Formula  Symmetry  Functional  Result
Ga₃AlAs₃Bi  Pm, No. 6  GFN1-xTB (tight binding)  unit cell volume (Z = 1) 214.5 Å³
In₄Ga₂PAs₅  P3m1, No. 156  DFT (LDA)  cell volume 304.6 Å³; number of atoms in the cell 12